Simulation summary

oxygen (Cmme)
functional: rVV10
remark: doubtful: it relaxed to a cell whose proportions differ from the given one's by over 8%
unit cell volume (8 atoms): 95.50 Å³

AlB5N6 (Pm)
functional: vdW-DF-C09
remark: doubtful: it relaxed to a cell whose proportions differ from the given one's by over 8%
unit cell volume (12 atoms): 102.9 Å³

SnSi6C3 (Cm)
functional: r²SCAN
unit cell volume (20 atoms): 277.3 Å³

Ti-Ir-Ga compound Ti3Ir2Ga3 (P-62m)
functional: r²SCAN
unit cell volume (8 atoms): 125.8 Å³

HfSi2C2Sn (Imm2)
functional: PET-OMAD-S (machine-learned potential)
unit cell volume (Z = 2): 176.2 Å³

rubidium thallium sulfide (RbTlS) (P3m1)
functional: vdW-DF-cx
unit cell volume: 100.4 Å³
number of atoms in the cell: 3

cobalt oxide (Co5O8) (F-43m)
functional: PET-OMat-S (machine-learned potential)
unit cell volume (Z = 4): 531.3 Å³
volume per atom: 10.22 Å³

copper zirconium tin telluride (CuZr4Sn3Te4) (P-42m)
functional: GGA-PBEsol
unit cell volume (12 atoms): 271.3 Å³

RbHgBiF6 (P312)
functional: mBEEF
unit cell volume: 189.2 Å³
number of formula units Z: 1

vanadium dioxide(R)
functional: PBEsol+U
unit cell volume (Z = 2): 59.37 Å³

CaSnO3 (Cmcm)
functional: GGA-PBEsol
unit cell volume (20 atoms): 243.8 Å³

Li2Al2CrSbO8 (Cm)
functional: r2SCAN+U
unit cell volume (56 atoms): 536.5 Å³

Ba3As2O8 (R-3m)
functional: r²SCAN
unit cell volume (hexagonal axes): 617.9 Å³
number of formula units Z: 3

MgZn3O4 (Amm2)
functional: MACE-MPA-0 (machine-learned potential)
unit cell volume: 206.8 Å³
number of atoms in the cell: 16

CCl3F3Sn (C2/m)
functional: PET-MAD-S 1.6+D3(BJ) (machine-learned potential)
unit cell volume (Z = 4): 743.0 Å³

Zr-Au-Al compound ZrAuAl (P-6m2)
functional: MACE-MPA-0 (machine-learned potential)
unit cell volume (Z = 1): 55.95 Å³